DFT results

crystal, symmetry, method, result
FeNi2C, Cc, PBEsol, volume of the unit cell (16 atoms) 153.5 Å³
In2GaP2As, P3m1, PET-OMat-S (machine-learned potential), cell volume V (Z = 1) 153.5 Å³; volume per atom 25.58 Å³
Ti2V2CN3, Cmmm, MACE-MPA-0 (machine-learned potential), unit cell volume (16 atoms) 146.2 Å³
Rh2MoO6, P42/mnm, r2SCAN, unit cell volume (Z = 2) 192.8 Å³; volume per atom 10.71 Å³
Mg8CuAg2, C2/m, r2SCAN, unit-cell volume 432.3 Å³; number of formula units Z 2
HfZrMo2Si2, Cm, rMS-RPBEl, cell volume V 197.8 Å³; number of formula units Z 2
Cd3Au2Zn, P4/mmm, PET-OMAD-S (machine-learned potential), volume of the conventional unit cell 108.3 Å³; number of formula units Z 1; volume per atom 18.06 Å³
inverse spinel NiFe2O4, Imma, r²SCAN+U, cell volume 291.8 Å³; number of atoms in the cell 28; volume per atom 10.42 Å³
BaInNb2N5, Pna21, r2SCAN, conventional cell volume (36 atoms) 632.5 Å³
Sc6CoGe2, P-62m, r2SCAN, conventional cell volume 179.8 Å³; number of formula units Z 1
Ta2MoCo, Fm-3m, PET-OMat-S (machine-learned potential), unit cell volume 250.8 Å³; number of atoms in the cell 16
Si2CO2, P1, r²SCAN+rVV10, unit cell volume (70 atoms) 942.2 Å³; volume per atom 13.46 Å³
Na2YAuF6, Fm-3m, PBE, volume of the unit cell 781.5 Å³; number of atoms in the cell 40
CdHg2S3, I-4m2, PBEsol, unit cell volume (12 atoms) 301.7 Å³
MgSnO2, P4mm, rev-vdW-DF2, conventional cell volume 189.9 Å³; number of formula units Z 3
CsVCl6, F-43m, LDA, volume of the unit cell (Z = 4) 829.2 Å³; volume per atom 25.91 Å³